## hexagonal TiCu3Al2 in P63/mmc, #194
GAM results
cell volume: 167.6 Å³
number of atoms in the cell: 12